Formula	Symmetry	Method	Result
Ca3In2Ge4	C2/m	r2SCAN	ρλ along the worst axis 380 ×10⁻¹⁶ Ω m²
NbFeP2	Pnma	r2SCAN	ρλ along the worst axis 33.4 ×10⁻¹⁶ Ω m²; current spin polarisation P 10 %
AlAuSc	Pnma	r2SCAN	ρλ along the worst axis 23.0 ×10⁻¹⁶ Ω m²
Ga3Mg5	Cmmm	r2SCAN	ρλ along the worst axis 12.1 ×10⁻¹⁶ Ω m²
Rh3B	Cmcm	r2SCAN	ρλ along the worst axis 11.3 ×10⁻¹⁶ Ω m²; current spin polarisation P -8 %
Ba4IrAuI2	P2/m	r2SCAN+rVV10	ρλ along the worst axis 59.1 ×10⁻¹⁶ Ω m²
Cr2MnGeN	Pmm2	r2SCAN	ρλ along the worst axis 27.9 ×10⁻¹⁶ Ω m²
AuCu2La6	Immm	r2SCAN	ρλ along the worst axis 36.2 ×10⁻¹⁶ Ω m²
Sc4Pt3Al16	P4/mmm	r2SCAN	ρλ along the worst axis 58.2 ×10⁻¹⁶ Ω m²
Ga4AuPdY2	Amm2	r2SCAN	ρλ along the worst axis 36.3 ×10⁻¹⁶ Ω m²
Fe13O14	R-3	r2SCAN+U	ρλ along the worst axis 533 ×10⁻¹⁶ Ω m²; current spin polarisation P 100 %
Re2Eu5O12	C2/m	r2SCAN	ρλ along the worst axis 248 ×10⁻¹⁶ Ω m²; current spin polarisation P 100 %
In4MnCuS8	R3m	r2SCAN	ρλ along the worst axis 265 ×10⁻¹⁶ Ω m²; current spin polarisation P 100 %
ordered Mg0.75Zn0.25Al3	P4/mmm	r2SCAN	ρλ along the worst axis 9.22 ×10⁻¹⁶ Ω m²
GaZn2Sc	P4/mmm	r2SCAN	ρλ along the worst axis 9.78 ×10⁻¹⁶ Ω m²
Pt14RhSb	Cmmm	r2SCAN	ρλ along the worst axis 8.30 ×10⁻¹⁶ Ω m²